Formula  Space group  System  Functional  Result
RhCu4Al5  C2/m  +1.5% biaxial strain in the (010) plane  r2SCAN+rVV10  volume 14.1 Å^3/atom
BaYZn3GaO7  P63mc  -  r2SCAN shifted to the HSE06 gap  direct optical absorption onset E_onset at 1 μm⁻¹ 4.05 eV; calculated E_onset − Eg 0.02 eV; direct optical absorption onset E_onset at 10 μm⁻¹ 5.07 eV; α at 589 nm (direct transitions only) 0.00 per μm; limiting efficiency of a 0.5-micrometre-thick solar cell based on the direct absorption spectrum 0.0 %
SnSiP3  Pnma  electrons  HSE06+SOC  Seebeck coefficient S at T = 900 K and doping concentration 1e+18 cm⁻³ -2 uV/K; Seebeck coefficient S at T = 900 K and doping concentration 1e+19 cm⁻³ -2 uV/K; Seebeck coefficient S at T = 900 K and doping concentration 1e+20 cm⁻³ -1 uV/K; Seebeck coefficient S at T = 900 K and doping concentration 1e+21 cm⁻³ 2 uV/K
C11H15N5O6  P21  -  r2SCAN+rVV10 shifted to the HSE06 gap  refractive index in the long-wavelength limit 1.82; ε_inf 3.29; n(589 nm) 1.94; double refraction at long wavelengths 0.422; optical anisotropy Δn (589 nm) 0.658; direct optical absorption onset E_onset at 1 μm⁻¹ 2.85 eV